DFT results

* SrBaGe (space group Pnma, orthorhombic): HSE06 calculated minimum direct band gap 0.33 eV, calculated SOC-corrected band gap 0.34 eV
* NH4VO2(HPO4) (space group Pca21): r2SCAN+rVV10 modulus of rigidity (G) 17.1 GPa, Young's modulus E 44.5 GPa, Poisson ratio (ν) 0.30, calculated density 2.47 g/cm^3, bulk modulus B 35.2 GPa, Ranganathan–Ostoja-Starzewski anisotropy index 1.1